DFT results

When VNi in Pm-3m is calculated with MS-B86bl, the density of states within about 0.2 eV of the Fermi level is 1.187 states/eV per atom, the mean Fermi velocity is 3.058 10⁵ m/s, the spin polarisation near the Fermi level is 11.02 % and the largest spin moment on one atom is 1.576 μB.
We ran linear response in r2SCAN on ScZrN2 in R-3m (spin-orbit: if heavy) and found that its electron-phonon coupling λ is 0.54.